r²SCAN run on Sr6MgGa2 [Immm, no. 71] finished: magnetisation μ0M = 0.034 T, spin polarisation at the Fermi level = 72 %
r2SCAN+rVV10 run on HfSiS (001)/HoRh (110) stack finished: work of separation = 1.60 J m-2, minimum distance across the interface d_min = 2.48 Å, contact potential difference Φ(HfSiS) − Φ(HoRh) = 1.01 eV
r2SCAN shifted to the HSE06 gap run on gallium antimonate (GaSbO4) [P2_1/c, no. 14] finished: direct-transition absorption onset at α = 1 × 10⁴ cm⁻¹ = 3.78 eV, calculated absorption edge offset above Eg = 0.68 eV, direct-transition absorption onset at α = 10 × 10⁴ cm⁻¹ = 5.21 eV, α_dir(589 nm) = 0.00 per μm, ideal solar conversion efficiency of a 0.5 micron thick PV cell without phonon-assisted absorption = 0.4 %
r²SCAN run on Ba3Ag2Ge4 [C2/m, no. 12] finished: 5p orbital population per Ba atom (occupied states) = 6.0, occupied Ba 5p band centre relative to EF = -13.70 eV, 4d orbital population per Ag atom (occupied states) = 9.8, occupied Ag 4d band centre relative to EF = -4.99 eV, 4s orbital population per Ge atom (occupied states) = 1.6, occupied Ge 4s band centre relative to EF = -8.22 eV